First-principles data

tetragonal PtSm2BaO5 (P4/mbm), temp. 300 K / r2SCAN / frequency at which the normalised accumulated lattice thermal conductivity for 100 nm crystallites reaches 50% 79 cm-1 / frequency at which the normalised accumulated lattice thermal conductivity for 100 nm crystallites reaches 90% 338 cm-1
CaHfS3 (Pnma), at 300 K / r2SCAN / frequency at which the normalised accumulated lattice thermal conductivity for 100 nm crystallites reaches 50% 52 cm-1 / frequency at which the normalised accumulated lattice thermal conductivity for 100 nm crystallites reaches 90% 153 cm-1
high-temperature clinoenstatite (MgSiO3) (C2/c), at 300 K / r2SCAN / frequency at which the normalised accumulated lattice thermal conductivity for 100 nm crystallites reaches 50% 126 cm-1 / frequency at which the normalised accumulated lattice thermal conductivity for 100 nm crystallites reaches 90% 374 cm-1
cubic ScCu3Ba4O9 (Pm-3n), temp. 300 K / r2SCAN / frequency at which the normalised accumulated lattice thermal conductivity for 100 nm crystallites reaches 50% 65 cm-1 / frequency at which the normalised accumulated lattice thermal conductivity for 100 nm crystallites reaches 90% 177 cm-1
orthorhombic PbK2O3 (Cmc2_1), temp. 300 K / r2SCAN / frequency at which the normalised accumulated lattice thermal conductivity for 100 nm crystallites reaches 50% 49 cm-1 / frequency at which the normalised accumulated lattice thermal conductivity for 100 nm crystallites reaches 90% 359 cm-1
hexagonal AlBeLa3S7 (P6_3), temp. 600 K / r2SCAN / frequency at which the normalised accumulated lattice thermal conductivity for 100 nm crystallites reaches 50% 44 cm-1 / frequency at which the normalised accumulated lattice thermal conductivity for 100 nm crystallites reaches 90% 202 cm-1
beta-CaB4O7, temp. 300 K / r2SCAN / frequency at which the normalised accumulated lattice thermal conductivity for 100 nm crystallites reaches 50% 206 cm-1 / frequency at which the normalised accumulated lattice thermal conductivity for 100 nm crystallites reaches 90% 600 cm-1
tetragonal IrNiSbO6 (P4_2nm), temp. 300 K / r²SCAN+U / frequency at which the normalised accumulated lattice thermal conductivity for 100 nm crystallites reaches 50% 105 cm-1 / frequency at which the normalised accumulated lattice thermal conductivity for 100 nm crystallites reaches 90% 220 cm-1
orthorhombic Cu3CaO4 (Cmmm), temp. 300 K / r2SCAN / frequency at which the normalised accumulated lattice thermal conductivity for 100 nm crystallites reaches 50% 116 cm-1 / frequency at which the normalised accumulated lattice thermal conductivity for 100 nm crystallites reaches 90% 265 cm-1
lacroixite (NaAlPO4F), temp. 600 K / r2SCAN / frequency at which the normalised accumulated lattice thermal conductivity for 100 nm crystallites reaches 50% 158 cm-1 / frequency at which the normalised accumulated lattice thermal conductivity for 100 nm crystallites reaches 90% 496 cm-1
monoclinic PbSr4I4 (C2/m), temp. 300 K / r²SCAN+rVV10 / frequency at which the normalised accumulated lattice thermal conductivity for 100 nm crystallites reaches 50% 27 cm-1 / frequency at which the normalised accumulated lattice thermal conductivity for 100 nm crystallites reaches 90% 68 cm-1
hexagonal Fe2CaBa3O9 (P6_3/mmc), temp. 600 K / r²SCAN+U / frequency at which the normalised accumulated lattice thermal conductivity for 100 nm crystallites reaches 50% 65 cm-1 / frequency at which the normalised accumulated lattice thermal conductivity for 100 nm crystallites reaches 90% 322 cm-1
rhombohedral Al2SrAs2O7 (R32), temp. 300 K / r2SCAN / frequency at which the normalised accumulated lattice thermal conductivity for 100 nm crystallites reaches 50% 70 cm-1 / frequency at which the normalised accumulated lattice thermal conductivity for 100 nm crystallites reaches 90% 197 cm-1
monoclinic Be2ZnSe3 (Cc), temp. 600 K / r2SCAN / frequency at which the normalised accumulated lattice thermal conductivity for 100 nm crystallites reaches 50% 68 cm-1 / frequency at which the normalised accumulated lattice thermal conductivity for 100 nm crystallites reaches 90% 169 cm-1
Dy3CuGeS7 (P63), at 300 K / r2SCAN / frequency at which the normalised accumulated lattice thermal conductivity for 100 nm crystallites reaches 50% 44 cm-1 / frequency at which the normalised accumulated lattice thermal conductivity for 100 nm crystallites reaches 90% 98 cm-1
tetragonal Fe3B (I-4), temp. 300 K / r2SCAN / frequency at which the normalised accumulated lattice thermal conductivity for 100 nm crystallites reaches 50% 111 cm-1 / frequency at which the normalised accumulated lattice thermal conductivity for 100 nm crystallites reaches 90% 221 cm-1
infinite-layer CuCaO2, temp. 300 K / r2SCAN / frequency at which the normalised accumulated lattice thermal conductivity for 100 nm crystallites reaches 50% 158 cm-1 / frequency at which the normalised accumulated lattice thermal conductivity for 100 nm crystallites reaches 90% 308 cm-1
orthorhombic GaBa4SbO8 (Cmmm), temp. 300 K / r2SCAN / frequency at which the normalised accumulated lattice thermal conductivity for 100 nm crystallites reaches 50% 64 cm-1 / frequency at which the normalised accumulated lattice thermal conductivity for 100 nm crystallites reaches 90% 319 cm-1
HTB-FeF3 (Cmcm), at 600 K / r²SCAN+U / frequency at which the normalised accumulated lattice thermal conductivity for 100 nm crystallites reaches 50% 95 cm-1 / frequency at which the normalised accumulated lattice thermal conductivity for 100 nm crystallites reaches 90% 370 cm-1
orthorhombic Al2GeO4 (Ama2), temp. 600 K / r2SCAN / frequency at which the normalised accumulated lattice thermal conductivity for 100 nm crystallites reaches 50% 80 cm-1 / frequency at which the normalised accumulated lattice thermal conductivity for 100 nm crystallites reaches 90% 314 cm-1
Al4GeO8 (C2/m), at 600 K / r2SCAN / frequency at which the normalised accumulated lattice thermal conductivity for 100 nm crystallites reaches 50% 180 cm-1 / frequency at which the normalised accumulated lattice thermal conductivity for 100 nm crystallites reaches 90% 435 cm-1
Ba3Sc2WO9 (P-3m1), at 300 K / r2SCAN / frequency at which the normalised accumulated lattice thermal conductivity for 100 nm crystallites reaches 50% 90 cm-1 / frequency at which the normalised accumulated lattice thermal conductivity for 100 nm crystallites reaches 90% 324 cm-1
half-Heusler TaFeSb (F-43m), at 300 K / r2SCAN / frequency at which the normalised accumulated lattice thermal conductivity for 100 nm crystallites reaches 50% 109 cm-1 / frequency at which the normalised accumulated lattice thermal conductivity for 100 nm crystallites reaches 90% 182 cm-1
monoclinic CuBaSi2P3 (P2_1/m), temp. 300 K / r2SCAN / frequency at which the normalised accumulated lattice thermal conductivity for 100 nm crystallites reaches 50% 64 cm-1 / frequency at which the normalised accumulated lattice thermal conductivity for 100 nm crystallites reaches 90% 225 cm-1
CmHBr2 (P63/mmc), at 600 K / r²SCAN+rVV10 / frequency at which the normalised accumulated lattice thermal conductivity for 100 nm crystallites reaches 50% 54 cm-1 / frequency at which the normalised accumulated lattice thermal conductivity for 100 nm crystallites reaches 90% 100 cm-1
monoclinic In2Ba3As4 (C2/c), temp. 300 K / r²SCAN+rVV10 / frequency at which the normalised accumulated lattice thermal conductivity for 100 nm crystallites reaches 50% 33 cm-1 / frequency at which the normalised accumulated lattice thermal conductivity for 100 nm crystallites reaches 90% 93 cm-1
trigonal InGeSe3 (P-31m), temp. 600 K / r²SCAN+rVV10 / frequency at which the normalised accumulated lattice thermal conductivity for 100 nm crystallites reaches 50% 41 cm-1 / frequency at which the normalised accumulated lattice thermal conductivity for 100 nm crystallites reaches 90% 82 cm-1
Y3CuSnS7 (P63), at 600 K / r2SCAN / frequency at which the normalised accumulated lattice thermal conductivity for 100 nm crystallites reaches 50% 40 cm-1 / frequency at which the normalised accumulated lattice thermal conductivity for 100 nm crystallites reaches 90% 126 cm-1
triclinic AuSeO4 (P-1), temp. 300 K / r²SCAN+rVV10 / frequency at which the normalised accumulated lattice thermal conductivity for 100 nm crystallites reaches 50% 43 cm-1
cubic Cr2MgSe4 (Fd-3m), temp. 600 K / r2SCAN / frequency at which the normalised accumulated lattice thermal conductivity for 100 nm crystallites reaches 50% 58 cm-1 / frequency at which the normalised accumulated lattice thermal conductivity for 100 nm crystallites reaches 90% 122 cm-1
monoclinic Zr2La2O7 (C2/m), temp. 300 K / r2SCAN / frequency at which the normalised accumulated lattice thermal conductivity for 100 nm crystallites reaches 50% 57 cm-1 / frequency at which the normalised accumulated lattice thermal conductivity for 100 nm crystallites reaches 90% 263 cm-1
La2MnCuAs2O2 (P-4m2), at 300 K / r2SCAN / frequency at which the normalised accumulated lattice thermal conductivity for 100 nm crystallites reaches 50% 77 cm-1 / frequency at which the normalised accumulated lattice thermal conductivity for 100 nm crystallites reaches 90% 351 cm-1